Simulation summary

[BLYP] ZnB12O14(OH)10 (space group P21/c): unit cell volume (Z = 2) = 906.2 Å³
[r2SCAN meta-GGA] tetragonal LiCuInAlTe₄ (space group I4̄): unit cell volume (16 atoms) = 480.7 Å³, volume per atom = 30.04 Å³